Calculated properties

When Fe7Pt (Cmmm) is calculated with SCAN (remark: another spin order may be lower), the net moment is 19.30 μB/formula unit.
When Co2Te3 (R-3) is calculated with r²SCAN (remark: other calculations of this phase find no net moment), the net moment is 1.19 μB/formula unit.
When La2FeCoGe4 (Pm) is calculated with LDA, the net moment is 0.00 μB/formula unit.
When Ni3N (R-3c) is calculated with GGA-PBEsol, the net moment is 0.00 μB/formula unit.